DFT results

Q: What does r2SCAN+rVV10 give for Pn-3m SiC2N4(100) on Pm-3m BaZrO3(100)?
A: The minimum interfacial distance is 1.63 Å and the interface dipole (ID) is 2.60 eV.

Q: What does r2SCAN+rVV10 give for trigonal SiTe₂(01-11) on a cubic PbS(100) substrate?
A: The minimum interfacial distance is 3.27 Å and the interface dipole (ID) is 0.264 eV.